Pt₃Zn₂ in R3̄m / MACE-MPA-0 (machine-learned potential) / cell volume (hexagonal axes, Z = 3) 224.3 Å³
Mo₆Co₇ in R3̄m / r2SCAN meta-GGA (remark: doubtful) / volume of the conventional unit cell (hexagonal axes, Z = 3) 500.6 Å³
dilanthanum triselenide in P3̄m1 / PET-MAD-S 1.6 (machine-learned potential) / volume of the unit cell (Z = 1) 152.8 Å³
SrMgGe in Pnma / r2SCAN meta-GGA / cell volume 309.4 Å³ / number of formula units Z 4 / volume per atom 25.78 Å³
BaIn₂ZrSe₆ in C2/c / r2SCAN meta-GGA / volume of the unit cell 1222 Å³ / number of atoms in the cell 40
Al₄AsP₃ in P4̄3m / RPBE / unit cell volume 175.3 Å³ / number of atoms in the cell 8
K2NaHgCl5 in Cmc21 / r2SCAN+rVV10 / cell volume V 963.0 Å³ / number of atoms in the cell 36
MnGe4Te5 in I4 / PET-OMat-S (machine-learned potential) (remark: not the ground state) / unit cell volume (Z = 2) 545.3 Å³
In₂AsSb in I4̄2d / PET-OMAD-S (machine-learned potential) / unit cell volume 500.4 Å³ / number of atoms in the cell 16
Ir₇RhNi₂ in P3m1 / DFT (PBEsol) / volume of the conventional unit cell (Z = 1) 134.1 Å³
Ca3Ga2Ge3O12 in Ia-3d / r2SCAN meta-GGA / unit-cell volume (Z = 8) 1840 Å³
RuSi₂ in Fm3̄m / DFT (PBE) / cell volume (12 atoms) 183.8 Å³
Li₂AlCrS₄ in P2/c / DFT (PBE) / volume of the unit cell 254.6 Å³ / number of formula units Z 2
Ru₃Zn₂Ge in P2/m / r2SCAN meta-GGA / cell volume 80.63 Å³ / number of formula units Z 1 / volume per atom 13.44 Å³
Cs₂TlSbI₆ in R3̄ / r2SCAN meta-GGA / cell volume (hexagonal axes, Z = 3) 1483 Å³
Gd3O in P6322 / DFT (PBEsol) / unit cell volume (Z = 2) 184.1 Å³
A15 Ta₃Si / PBE+rVV10L / unit-cell volume (8 atoms) 133.8 Å³
aluminum orthoniobate in Pmn2₁ / DFT (PBEsol) / unit cell volume (Z = 2) 157.4 Å³
Dy₂Ru₂GaSi₃ in P2₁/m / r2SCAN meta-GGA / volume of the conventional unit cell (Z = 2) 287.4 Å³ / volume per atom 17.96 Å³
CsKPdCl₄ in Pmmm / DFT-LDA / unit cell volume (Z = 1) 204.9 Å³
Zr₃Rh₂Ga₄ in P6̄ / PET-OMAD-S (machine-learned potential) / unit-cell volume (9 atoms) 151.5 Å³ / volume per atom 16.84 Å³
pyrite-type MgSe₂ / r2SCAN+D3(BJ) / unit cell volume (Z = 4) 264.4 Å³
Au5Ag in P2/m / r2SCAN+D3(BJ) / unit-cell volume (Z = 1) 102.9 Å³ / volume per atom 17.15 Å³
Li7Pt4SnSb3 in R3m / r2SCAN meta-GGA / volume of the unit cell (hexagonal axes) 739.4 Å³ / number of atoms in the cell 45